Within r2SCAN, Ru5Si3 [#55] is found to have a cell volume (16 atoms) of 205.8 Å³ and a volume per atom of 12.86 Å³.
C2H6Se2 [P212121] was studied in r²SCAN+rVV10, where its cell volume equals 486.2 Å³ and its number of atoms in the cell equals 40.
diamond cubic elemental silicon [#227] was studied in PBEsol, where its cell volume equals 160.6 Å³ and its number of atoms in the cell equals 8.
Within PET-OMat-S (machine-learned potential), AsBr3Ca2Sr [#123] is found to have a cell volume of 225.2 Å³, a number of formula units Z of 1 and a volume per atom of 32.18 Å³.
CaCoH6Na [#216] was studied in r2SCAN, where its cell volume equals 334.7 Å³, its number of atoms in the cell equals 36 and its volume per atom equals 9.297 Å³.
Co8LaSi5 [#140] was studied in r2SCAN, where its cell volume (56 atoms) equals 698.9 Å³ and its volume per atom equals 12.48 Å³.
Within r2SCAN, Al9Ca2Rh3 [#63] is found to have a cell volume (Z = 4) of 943.6 Å³.
As4Pb2SiSn [#82] was studied in PET-OMAD-S (machine-learned potential), where its cell volume equals 437.2 Å³ and its number of formula units Z equals 2.